Computed values

crystal & space group & case & functional & result \\
\hline
Yb2OS2 & P21/c & - & DFT (r2SCAN) & resistivity times mean free path along worst axis 370 ×10⁻¹⁶ Ω m²; spin polarisation of current -76 % \\
ScHf$_{2}$ZnN & #123 & - & DFT (r2SCAN) & reflectance (450 nm) 55 %; reflectance (550 nm) 47 %; reflectance (633 nm) 47 %; reflectance (650 nm) 48 % \\
KInO$_{2}$ & #194 & - & DFT (r2SCAN) & volume 14.5 Å³/atom \\
Nd$_{3}$TiSb$_{5}$ & #193 & - & r²SCAN+rVV10 & permittivity at 633 nm (ε1) 5.6; permittivity at 633 nm (ε2) 23 \\
pyrite-type RhS$_{2}$ & - & - & DFT (r2SCAN) & plasma frequency 2.06 eV; rms Fermi velocity 2.19 ×10⁵ m/s; resistivity times mean free path 28.7 ×10⁻¹⁶ Ω m² \\
MoRh2Zn & P4/mmm & - & DFT-PBEsol & elastic Debye temperature 449.6 K \\
As2Se2S & C2/m & F on S's site & r²SCAN+rVV10 with HSE06 band edges & transition level above valence band (+1/-1) 0.74 eV; transition level below conduction band (+1/-1) 0.37 eV \\
Ge2Si & I41/amd & +1% biaxial strain in the (110) plane & PET-MAD-S 1.6 (machine-learned potential) & volume 22.1 Å³/atom \\